DFT results

Zr20Ge13 in P2/m was studied in DFT (r2SCAN), where its energy above the ground-state hull equals 12 meV/atom, its E_coh equals 5.85 eV/atom, its total density of states (TDOS) at E_F equals 0.46 per eV per atom, its unrenormalized Sommerfeld coefficient γ_0 equals 35.6 mJ/(mol K²) and its ρ equals 7.07 g/cm³.

trigonal Os2ScK3O9 in P-3m1, trigonal was studied in DFT (r2SCAN), where its energy above the ground-state hull equals 0.0 meV/atom, its E_coh equals 5.14 eV/atom, its total density of states (TDOS) at E_F equals 0.26 per eV per atom, its unrenormalized Sommerfeld coefficient γ_0 equals 9.3 mJ/(mol K²), its ρ equals 6.20 g/cm³ and its SOC-corrected formation energy equals -1.920 eV/atom.

C36 TiCr2 in P63/mmc was studied in DFT (r2SCAN), where its energy above the ground-state hull equals 91 meV/atom, its E_coh equals 3.80 eV/atom, its total density of states (TDOS) at E_F equals 0.52 per eV per atom, its unrenormalized Sommerfeld coefficient γ_0 equals 3.69 mJ/(mol K²) and its ρ equals 6.35 g/cm³.

orthorhombic SnPdTe in Pbca, orthorhombic was studied in DFT (r2SCAN), where its energy above the ground-state hull equals 0.0 meV/atom, its E_coh equals 3.66 eV/atom, its total density of states (TDOS) at E_F equals 0.16 per eV per atom, its unrenormalized Sommerfeld coefficient γ_0 equals 1.11 mJ/(mol K²), its ρ equals 8.14 g/cm³ and its SOC-corrected formation energy equals -0.442 eV/atom.

Within DFT (r2SCAN), tetragonal Sc2Zr2CBi2 in I4/mmm, tetragonal is found to have an energy above the ground-state hull of 114 meV/atom, an E_coh of 5.21 eV/atom, a total density of states (TDOS) at E_F of 0.73 per eV per atom, an unrenormalized Sommerfeld coefficient γ_0 of 12.11 mJ/(mol K²), a ρ of 7.50 g/cm³ and a SOC-corrected formation energy of -0.669 eV/atom.

monoclinic PtPdSr5 in P21/m, monoclinic was studied in DFT (r2SCAN), where its energy above the ground-state hull equals 53 meV/atom, its E_coh equals 3.15 eV/atom, its total density of states (TDOS) at E_F equals 0.52 per eV per atom, its unrenormalized Sommerfeld coefficient γ_0 equals 8.54 mJ/(mol K²), its ρ equals 4.59 g/cm³ and its SOC-corrected formation energy equals -0.451 eV/atom.

Within DFT (r2SCAN), HfRhSi2 in Cmcm is found to have an energy above the ground-state hull of 101 meV/atom, an E_coh of 6.04 eV/atom, a total density of states (TDOS) at E_F of 0.47 per eV per atom, an unrenormalized Sommerfeld coefficient γ_0 of 4.40 mJ/(mol K²), a ρ of 8.95 g/cm³ and a SOC-corrected formation energy of -0.752 eV/atom.

Within DFT (r2SCAN), monoclinic Zn2Ca6Sr in C2/m, monoclinic is found to have an energy above the ground-state hull of 41 meV/atom, an E_coh of 1.99 eV/atom, a total density of states (TDOS) at E_F of 0.92 per eV per atom, an unrenormalized Sommerfeld coefficient γ_0 of 19.62 mJ/(mol K²) and a ρ of 2.36 g/cm³.

Within DFT (r2SCAN), cubic GaCuPtPd in F-43m, cubic is found to have an energy above the ground-state hull of 24 meV/atom, an E_coh of 4.63 eV/atom, a total density of states (TDOS) at E_F of 0.40 per eV per atom, an unrenormalized Sommerfeld coefficient γ_0 of 3.76 mJ/(mol K²), a ρ of 13.07 g/cm³ and a SOC-corrected formation energy of -0.480 eV/atom.

Within DFT (r2SCAN), Ni3Rh4 in Immm is found to have an energy above the ground-state hull of 39 meV/atom, an E_coh of 5.07 eV/atom, a total density of states (TDOS) at E_F of 1.13 per eV per atom, an unrenormalized Sommerfeld coefficient γ_0 of 18.62 mJ/(mol K²) and a ρ of 11 g/cm³.

Zr3Rh2In3 in P-62m was studied in DFT (r2SCAN), where its energy above the ground-state hull equals 0.0 meV/atom, its E_coh equals 5.09 eV/atom, its total density of states (TDOS) at E_F equals 0.37 per eV per atom, its unrenormalized Sommerfeld coefficient γ_0 equals 6.88 mJ/(mol K²) and its ρ equals 8.54 g/cm³.

Within DFT (r2SCAN), tetragonal CuPt5Mg2B2 in P4/mbm, tetragonal is found to have an energy above the ground-state hull of 22 meV/atom, an E_coh of 5.38 eV/atom, a total density of states (TDOS) at E_F of 0.17 per eV per atom, an unrenormalized Sommerfeld coefficient γ_0 of 3.9 mJ/(mol K²), a ρ of 13.84 g/cm³ and a SOC-corrected formation energy of -0.541 eV/atom.

orthorhombic Hf7As2P2 in Imm2, orthorhombic was studied in DFT (r2SCAN), where its energy above the ground-state hull equals 24 meV/atom, its E_coh equals 6.23 eV/atom, its total density of states (TDOS) at E_F equals 0.52 per eV per atom, its unrenormalized Sommerfeld coefficient γ_0 equals 13.6 mJ/(mol K²), its ρ equals 11.81 g/cm³ and its SOC-corrected formation energy equals -1.046 eV/atom.

Within DFT (r2SCAN), orthorhombic Al2Y5Se2 in Cmce, orthorhombic is found to have an energy above the ground-state hull of 68 meV/atom, an E_coh of 4.73 eV/atom, a total density of states (TDOS) at E_F of 0.61 per eV per atom, an unrenormalized Sommerfeld coefficient γ_0 of 13.05 mJ/(mol K²) and a ρ of 4.83 g/cm³.

monoclinic BiZnSr3 in C2/m, monoclinic was studied in r2SCAN+rVV10, where its energy above the ground-state hull equals 95 meV/atom, its E_coh equals 2.58 eV/atom, its total density of states (TDOS) at E_F equals 0.30 per eV per atom, its unrenormalized Sommerfeld coefficient γ_0 equals 3.50 mJ/(mol K²), its ρ equals 4.74 g/cm³ and its SOC-corrected formation energy equals -0.555 eV/atom.

Within DFT (r2SCAN), orthorhombic Zn2CoZr in Pmmn, orthorhombic is found to have an energy above the ground-state hull of 71 meV/atom, an E_coh of 3.56 eV/atom, a total density of states (TDOS) at E_F of 0.59 per eV per atom, an unrenormalized Sommerfeld coefficient γ_0 of 5.60 mJ/(mol K²) and a ρ of 7.66 g/cm³.